ZrCr₂ in contact with AlSb(110) was studied in r²SCAN with HSE06 band edges (remark: this method failed its lab check), where its n-type Schottky barrier height equals 0.77 eV and its p-type Schottky barrier height equals 0.80 eV. Within r²SCAN with HSE06 band edges, TiSi in contact with Si(110), with interfacial H (remark: this method failed its lab check) is found to have an n-type Schottky barrier height of 0.45 eV and a p-type Schottky barrier height of 0.67 eV. Al(111) on Al2O3(01−12) (corundum structure) was studied in r²SCAN+rVV10 with HSE06 band edges, where its n-type Schottky barrier height equals 3.14 eV. Experimentally, Al on Al2O3 has a Schottky barrier for electrons of 1.49 eV (film, interface of oxide with parent Al electrode, internal photoemission). P21/c MoO2(10-1) on P-4m2 AlGaAs2(100) [zincblende (110)] was studied in r²SCAN+rVV10 with HSE06 band edges (remark: this method failed a lab check: a barrier's change between two metals on one substrate), where its n-type Schottky barrier height equals 1.32 eV and its p-type Schottky barrier height equals 0.432 eV. Fm-3m HfN(100) on P2/c InNbO4(010) was studied in r²SCAN+rVV10 with HSE06 band edges (remark: this method failed a lab check: a barrier's change between two metals on one substrate), where its n-type Schottky barrier height equals 0.610 eV and its p-type Schottky barrier height equals 4.26 eV. ML α-In₂Se₃ (tetrahedral In down) supported on TiN(110) was studied in r²SCAN+rVV10 with HSE06 band edges (remark: the sheet didn't stay whole; this method failed a lab check: a barrier's change between two contacts, against spectra), where its n-type Schottky barrier height equals 0.055 eV and its p-type Schottky barrier height equals 1.483 eV. VB2 on CdS(0001) was studied in r²SCAN with HSE06 band edges (remark: this method failed its lab check), where its n-type Schottky barrier height equals -0.09 eV and its p-type Schottky barrier height equals 2.25 eV. a film of CsCl-type TbZn(110) on rhombohedral Al₂O₃(01-12) was studied in r²SCAN+rVV10 with HSE06 band edges (remark: this method failed a lab check: a barrier's change between two metals on one substrate; 4f levels left out), where its n-type Schottky barrier height equals 3.19 eV and its p-type Schottky barrier height equals 5.01 eV. Within r²SCAN+rVV10 with HSE06 band edges, a film of cubic TiRu(111) on corundum-type Mg₄Nb₂O₉(0001) (remark: this method failed a lab check: a barrier's change between two metals on one substrate) is found to have an n-type Schottky barrier height of 1.05 eV and a p-type Schottky barrier height of 4.19 eV. amorphous La2Si2O7 on GaN was studied in r²SCAN with hybrid band edges (remark: a learned potential made the glass; this method failed a lab check: barrier for electrons), where its CBO (La₂Si₂O₇ − GaN) equals 2.63 eV. Ti₂Pd in contact with AlN(0001) was studied in r²SCAN with HSE06 band edges (remark: this method failed its lab check), where its n-type Schottky barrier height equals 2.75 eV and its p-type Schottky barrier height equals 2.86 eV. Within r²SCAN+rVV10 with HSE06 band edges, Al₂O₃(0001) (corundum structure) with a Rh(001) overlayer is found to have an n-type Schottky barrier height of 5.48 eV. Within r²SCAN+rVV10 with HSE06 band edges, a film of delafossite PtCoO₂(0001) on orthorhombic antiperovskite Sr₃SiO(010) (remark: this method failed a lab check: a barrier's change between two metals on one substrate) is found to have an n-type Schottky barrier height of 0.91 eV and a p-type Schottky barrier height of -0.22 eV. Within r²SCAN with HSE06 band edges, ScRh in contact with AlAs(001) (remark: this method failed its lab check) is found to have an n-type Schottky barrier height of 0.91 eV and a p-type Schottky barrier height of 1.08 eV. Within r²SCAN with hybrid band edges, amorphous Si0.9La0.1O1.67N0.19 on GaN (remark: a learned potential made the glass; this method failed a lab check: barrier for electrons) is found to have a CBO (Si₀.₉La₀.₁O₁.₆₇N₀.₁₉ − GaN) of 3.632 eV. a film of fcc Al(110) on orthorhombic Au₂O₃(110) was studied in r²SCAN+rVV10 with HSE06 band edges (remark: this method failed a lab check: a barrier's change between two metals on one substrate), where its n-type Schottky barrier height equals 0.873 eV and its p-type Schottky barrier height equals 1.63 eV. Within r²SCAN with HSE06 band edges, CoSi2 on InGaAs2(110) (remark: this method failed a lab check: a barrier's change between two contacts on one III–V crystal; this method failed a lab check: a barrier's change between two nitrides or other such compounds on Si or Ge) is found to have an n-type Schottky barrier height of -0.0762 eV and a p-type Schottky barrier height of 0.595 eV. Within r²SCAN+rVV10 with HSE06 band edges, a film of orthorhombic Ru₅Si₃(010) on rhombohedral InF₃(01-12), lattice match 2 (remark: this method failed a lab check: a barrier's change between two metals on one substrate) is found to have an n-type Schottky barrier height of 0.910 eV and a p-type Schottky barrier height of 5.53 eV. Si₃N₄(10−10) (β-silicon nitride structure) with a Pd(001) overlayer was studied in r²SCAN+rVV10 with HSE06 band edges, where its n-type Schottky barrier height equals 3.84 eV. a film of 413 MAX phase AlTi₄N₃(0001) on rhombohedral NaRhO₂(0001) was studied in r²SCAN+rVV10 with HSE06 band edges (remark: this method failed a lab check: a barrier's change between two metals on one substrate), where its n-type Schottky barrier height equals 2.07 eV and its p-type Schottky barrier height equals 1.17 eV. Within r²SCAN+rVV10 with HSE06 band edges, a film of marcasite-type NiSb₂(101) on β-TeO₃(12-32) (remark: this method failed a lab check: a barrier's change between two metals on one substrate) is found to have an n-type Schottky barrier height of -0.157 eV and a p-type Schottky barrier height of 3.30 eV. a film of cubic NdSe(100) on cubic SrS(100) was studied in r²SCAN+rVV10 with HSE06 band edges (remark: this method failed a lab check: a barrier's change between two metals on one substrate; 4f levels left out), where its n-type Schottky barrier height equals 0.26 eV and its p-type Schottky barrier height equals 3.15 eV. Within r²SCAN+rVV10 with HSE06 band edges, a film of tetragonal W₂B(001) on cubic AlP(100) (remark: this method failed a lab check: a barrier's change between two metals on one substrate) is found to have an n-type Schottky barrier height of 0.934 eV and a p-type Schottky barrier height of 1.33 eV. Within r²SCAN+rVV10 with HSE06 band edges, a film of Heusler Co₂FeSi(100) on rock-salt KH(100) (remark: this method failed a lab check: a barrier's change between two metals on one substrate) is found to have an n-type Schottky barrier height of 0.38 eV and a p-type Schottky barrier height of 4.12 eV. RhSi in contact with Si(001), with interfacial Bi was studied in r²SCAN with HSE06 band edges (remark: this method failed its lab check), where its n-type Schottky barrier height equals 0.55 eV and its p-type Schottky barrier height equals 0.57 eV. Within r²SCAN with HSE06 band edges, Pd₂Si in contact with ZnTe(001) (remark: this method failed a lab check: a barrier's change between two contacts on one III–V crystal; this method failed a lab check: a barrier's change between two nitrides or other such compounds on Si or Ge) is found to have an n-type Schottky barrier height of 1.09 eV and a p-type Schottky barrier height of 0.865 eV. Within r²SCAN with HSE06 band edges, AuAl2 on AlSb(001) (remark: this method failed a lab check: a barrier's change between two contacts on one III–V crystal; this method failed a lab check: a barrier's change between two nitrides or other such compounds on Si or Ge) is found to have an n-type Schottky barrier height of 0.93 eV and a p-type Schottky barrier height of 0.64 eV. Within r²SCAN+rVV10 with HSE06 band edges, a film of cubic LaSb(100) on cubic BaS(100), lattice match 2 (remark: this method failed a lab check: a barrier's change between two metals on one substrate) is found to have an n-type Schottky barrier height of 1.13 eV and a p-type Schottky barrier height of 1.93 eV. Within r²SCAN+rVV10 with HSE06 band edges, ZnTiO₃(10−14) (ilmenite type) with a Pt(001) overlayer is found to have an n-type Schottky barrier height of 2.24 eV. Within r²SCAN with hybrid band edges, a film of a-Zr₀.₇La₀.₃O₁.₈₅ on 4H-SiC (remark: a learned potential made the glass; this method failed a lab check: barrier for electrons) is found to have a CBO (Zr₀.₇La₀.₃O₁.₈₅ − 4H-SiC) of 0.182 eV. Pnnm CuSe2(010) on Fm-3m YN(100) was studied in r²SCAN+rVV10 with HSE06 band edges (remark: this method failed a lab check: a barrier's change between two metals on one substrate), where its n-type Schottky barrier height equals 0.71 eV and its p-type Schottky barrier height equals 0.35 eV. N substituting for C at the Ti(0001)/4H-SiC(0001) interface (3.05×10¹⁴ per cm²) was studied in HSE (remark: the cell has a built-in field; an idealized interface; the same calculation in r2SCAN failed its lab check on Si and Ge), where its n-type Schottky barrier height equals 0.60 eV and its hole Schottky barrier height equals 2.54 eV.